Ge2SnN4 (P21/m); DFT-PBE; unit-cell volume (Z = 2) 198.7 Å³
K4Pu2Br9 (P-3c1); r²SCAN+U; unit-cell volume (Z = 2) 1179 Å³
monoclinic BaBiO3 (C2/m); DFT-PBEsol; unit-cell volume 327.7 Å³; number of atoms in the cell 20
Fr4HfSe4 (I-42m); r²SCAN+rVV10; unit-cell volume 786.4 Å³; number of atoms in the cell 18
CsRbK4Cl6 (C2/m); DFT (LDA); unit-cell volume 721.6 Å³; number of formula units Z 2
CdZnTe2 (P3m1); PET-OMat-S (machine-learned potential); unit-cell volume 131.5 Å³; number of formula units Z 1; volume per atom 32.89 Å³
Zr2SnS5Se (P3m1); rVV10; unit-cell volume 213.4 Å³; number of formula units Z 1
Ir2ZnGa (P4/mmm); MACE-MPA-0 (machine-learned potential); unit-cell volume 55.90 Å³; number of formula units Z 1
La2YSi2 (P4/mbm); DFT-r2SCAN; unit-cell volume (10 atoms) 276.2 Å³
Hf6C (P-31m); DFT-PBEsol; unit-cell volume (7 atoms) 136.8 Å³; volume per atom 19.55 Å³
BaTiO3 (barium titanate) (Amm2); DFT-PBE; unit-cell volume 134.7 Å³; number of atoms in the cell 10
CrMn (Pm-3m); DFT-r2SCAN; unit-cell volume (Z = 1) 28.20 Å³